{"formula": "La3Ir4Si4", "sg": "Immm", "xc": "r²SCAN", "average volume per atom [Å³/atom]": 19.6}
{"formula": "LaMg7", "sg": "P-6m2", "xc": "r²SCAN", "average volume per atom [Å³/atom]": 25.6}
{"formula": "Sc2S2O6ClF", "sg": "Pm", "xc": "SevenNet-l3i5+D3(BJ) (machine-learned potential)", "average volume per atom [Å³/atom]": 15.8}
{"formula": "MgPtPdSn", "sg": "F-43m", "xc": "SCAN+rVV10", "average volume per atom [Å³/atom]": 16.3}
{"formula": "Ca4Ni2RhC5", "sg": "C2/m", "xc": "r²SCAN", "average volume per atom [Å³/atom]": 16.0}
{"formula": "LuNb2Al4", "sg": "I4/mmm", "case": "biaxially strained by +3% in the (001) plane", "xc": "HSE", "average volume per atom [Å³/atom]": 19.0}
{"formula": "Ga3Se2S", "sg": "C2/m", "xc": "r2SCAN+rVV10", "average volume per atom [Å³/atom]": 24.0}
{"formula": "HfP2Se7", "sg": "P1", "xc": "r2SCAN+rVV10", "average volume per atom [Å³/atom]": 26.5}